| compound | space group | case | method | remark | charge-state transition level (−/+) referenced to the VBM [eV] | charge-state transition level (−/+) under the CBM [eV] | charge-state transition level (2−/−) referenced to the VBM [eV] | charge-state transition level (2−/−) under the CBM [eV] | charge-state transition level (3−/2−) referenced to the VBM [eV] | charge-state transition level (3−/2−) under the CBM [eV] |
|---|---|---|---|---|---|---|---|---|---|---|
| magnesium cyanamide | R-3m | Sc_Mg center | DD-RSH-CAM | further charges may be stable | 4.96 | 1.78 | 5.49 | 1.24 | 6.32 | 0.41 |